First-principles data

AgGaSe2(110) with an AgInS2(110) overlayer, coincidence cell 2 / r2SCAN+rVV10 with dielectric-dependent hybrid r2SCAN band edges (remark: not checked against measurements) / barrier height for holes going from AgInS2 to AgGaSe2 -0.37 eV / barrier height for electrons going from AgGaSe2 to AgInS2 -0.22 eV